We ran DFT-r2SCAN on YSc2In2N5 (space group Cm) (+3% biaxial strain in the (001) plane) and found that its lowest zone-center optical phonon frequency (negative if imaginary) is 96.54 cm^-1, its average ε_∞ is 8.527 and its directionally averaged long-wavelength refractive index is 2.920.

When ScCoFeGe2 (space group I-4m2) (-0.75% biaxial strain in the (001) plane) is calculated with DFT-PBEsol, the lowest zone-center optical phonon frequency (negative if imaginary) is 143.2 cm^-1.

We ran DFT-PBEsol on α-VSr2O4 ((100) biaxial strain, ε = +2.4%) and found that its lowest zone-center optical phonon frequency (negative if imaginary) is 114.1 cm^-1.

We ran DFT-HSE06 on Al3InN3As (space group Pm) and found that its lowest zone-center optical phonon frequency (negative if imaginary) is 83.53 cm^-1.